First-principles data

Calculations on CoO (space group R-3m, no. 166) (300 K) with r²SCAN+U yield a lattice thermal conductivity within one 100 nm grain (a) of 12 W/(m K), a lattice thermal conductivity within one 100 nm grain (b) of 12 W/(m K) and a lattice thermal conductivity within one 100 nm grain (c) of 16 W/(m K).
With r²SCAN+U, we obtain for SrFe<sub>2</sub>(P<sub>2</sub>O<sub>7</sub>)<sub>2</sub> (space group P-1, no. 2) (600 K) a lattice thermal conductivity within one 100 nm grain (a) of 1.6 W/(m K), a lattice thermal conductivity within one 100 nm grain (b) of 1.7 W/(m K) and a lattice thermal conductivity within one 100 nm grain (c) of 1.3 W/(m K).
With r²SCAN, we obtain for CaIn<sub>2</sub>TiO<sub>6</sub> (space group R3, no. 146) (300 K) a lattice thermal conductivity within one 100 nm grain (a) of 4.3 W/(m K), a lattice thermal conductivity within one 100 nm grain (b) of 4.3 W/(m K) and a lattice thermal conductivity within one 100 nm grain (c) of 4.1 W/(m K).
With r²SCAN+U, we obtain for Sr3Fe3TaSi2O14 (space group P321) (at 300 K) a lattice thermal conductivity within one 100 nm grain (a) of 1.1 W/(m K), a lattice thermal conductivity within one 100 nm grain (b) of 1.1 W/(m K) and a lattice thermal conductivity within one 100 nm grain (c) of 1.6 W/(m K).